DFT results

Formula	Symmetry	Method	Result
tetragonal Hg2SiO4	No. 122	DFT-HSE06	volume of the unit cell (Z = 4) 491.4 Å³
tetragonal Ga3B2Bi5	No. 119	DFT-PBEsol	cell volume (20 atoms) 538.6 Å³; volume per atom 26.93 Å³
orthorhombic Ag3CuNi2	No. 38	EAM (force field)	unit cell volume (Z = 2) 176.2 Å³
tetragonal GaMoGe	No. 107	DFT-r2SCAN	unit cell volume (6 atoms) 90.78 Å³